DFT results

SnWO4 (space group P2_1/c) | r2SCAN meta-GGA | largest phonon frequency in the Brillouin zone: 895 cm^-1 | maximum ωLO(Γ): 895 cm^-1 | average phonon frequency ⟨ω⟩: 343 cm^-1 | Debye temperature from the mean phonon frequency: 658 K | maximum phonon gap: 57 cm^-1 | vibrational zero-point energy: 63.7 meV/atom
Sr2GdCu2RuO8 (space group P4/mbm) | r2SCAN meta-GGA (remark: may be too low, without LO-TO splitting) | largest phonon frequency in the Brillouin zone: 732 cm^-1
C6O3N6 (space group P6_3/m) | r2SCAN+rVV10 | largest phonon frequency in the Brillouin zone: 2259 cm^-1 | average phonon frequency ⟨ω⟩: 712 cm^-1 | Debye temperature from the mean phonon frequency: 1365 K | maximum phonon gap: 540 cm^-1 | vibrational zero-point energy: 132.4 meV/atom | mass-specific isochoric heat capacity at 298 K: 1.01 J g⁻¹ K⁻¹
Ag2HgSiTe4 (space group I-42m) | r2SCAN+rVV10 (remark: may be too low, without LO-TO splitting) | largest phonon frequency in the Brillouin zone: 358 cm^-1
TlCuPO4 (space group C2/c) | r2SCAN meta-GGA | largest phonon frequency in the Brillouin zone: 1144 cm^-1 | maximum ωLO(Γ): 1142 cm^-1 | average phonon frequency ⟨ω⟩: 409 cm^-1 | Debye temperature from the mean phonon frequency: 785 K | maximum phonon gap: 182 cm^-1 | vibrational zero-point energy: 76.1 meV/atom